{"compound": "largely disordered Zr3Ni in contact with a-HfO2, with 2 O/nm² at the interface", "method": "r²SCAN", "remark": "a learned potential made the glass", "work function of the parted electrode [eV]": 3.476, "unrelaxed work of separation [J/m²]": 3.838}
{"compound": "Zn2GeSiAs4", "space_group": "I-4", "method": "mBEEF", "remark": "doubtful", "mean electron mass [m_e]": 0.18}
{"compound": "TiNiCuAl intermetallic", "space_group": "F-43m", "system": "-1% (001) biaxial strain", "method": "r²SCAN", "lowest optical phonon at the zone centre (negative if imaginary) [cm⁻¹]": 133.8}
{"compound": "red bronze KMo3O9", "method": "r2SCAN+U", "field gradient Vzz (K) [×10²¹ V/m²]": -1.16, "field gradient's asymmetry (K)": 0.40, "quadrupole coupling size (K) [MHz]": 1.69, "highest NQR line (K) [MHz]": 0.869}
{"compound": "KCd2Zn2As2P", "space_group": "R-3m", "method": "r²SCAN", "hole mass (in the ab plane) [m_e]": 0.37, "hole mass (along c) [m_e]": 4.5}
{"compound": "Ba2MgC6O6N6", "space_group": "R-3", "method": "r²SCAN", "energy of formation [eV/atom]": -1.3}
{"compound": "ReO3-type UO3", "system": "tantalum at the uranium position (TaU)", "method": "HSE", "remark": "The perfect crystal gains by a distortion that a defect or a carrier set off in another calculation, so it is probably unstable at 0 K, and these numbers are for the undistorted form", "transition level above valence band (0/-1) [eV]": 2.13, "transition level below conduction band (0/-1) [eV]": 1.11}
{"compound": "TiMnRu2", "space_group": "P4/mmm", "method": "r²SCAN", "remark": "metallic, and in good metals electrons carry most of the heat", "bulk over shear modulus": 1.88, "longitudinal sound speed [km/s]": 6.39, "transverse sound speed [km/s]": 3.57, "mean sound speed [km/s]": 3.97, "Debye temperature [K]": 492, "minimum lattice thermal conductivity [W/(m K)]": 1.3}